Computed values

Crystal, Space group, Method, Result
titanium dioxide (101) [I4_1/amd] grown on copper gallium sulfide (110) [I-42d], -, r²SCAN+rVV10, work of separation W_sep 0.943 J m-2; closest atomic contact across the interface 1.89 Å; interfacial dipole shift -0.157 eV
B3PAsSb, #156, MS-B86bl, calculated E_g^dir 1.730 eV